Calculations on monoclinic SrPtP2O8 (No. 15) with r²SCAN yield a unit cell volume (48 atoms) of 614.4 Å³.
With r2SCAN+rVV10, we obtain for cubic RuBa2H6 (No. 225) a unit cell volume (Z = 4) of 509.0 Å³.